Simulation summary

BaMg3Hg2 [C2/m] | a learned potential, harmonic, on a structure that the potential relaxed and DFT didn't | lowest Γ-point optical phonon frequency from a machine-learned potential (negative if imaginary) 35 1/cm | maximum phonon frequency at Γ from a machine-learned interatomic potential (no NAC) 262 1/cm | lowest phonon frequency at cell-doubling wavevectors from a machine-learning potential (negative if imaginary) 19 1/cm | MLIP minimum phonon frequency ω_min (negative if imaginary, otherwise 0) 0 1/cm | maximum phonon frequency (machine-learning potential) 269 1/cm | average phonon frequency from a machine-learning interatomic potential 120 1/cm
tetragonal In2Au4Na [I4/mcm, tetragonal], element: Na | a learned potential, harmonic, on a structure that the potential relaxed and DFT didn't | lowest Γ-point optical phonon frequency from a machine-learned potential (negative if imaginary) 41 1/cm | maximum phonon frequency at Γ from a machine-learned interatomic potential (no NAC) 179 1/cm | lowest phonon frequency at cell-doubling wavevectors from a machine-learning potential (negative if imaginary) -15 1/cm | MLIP minimum phonon frequency ω_min (negative if imaginary, otherwise 0) -15 1/cm | maximum phonon frequency (machine-learning potential) 181 1/cm